First-principles data

Q: What does r2SCAN give for In4PN2Sb (I-4)?
A: The unit-cell volume (16 atoms) is 348.1 Å³ and the volume per atom is 21.76 Å³.

Task: estimate the HSE06 result for Te2SeSO8 (Cm).
Answer: unit cell volume (Z = 2) 379.2 Å³ and volume per atom 15.80 Å³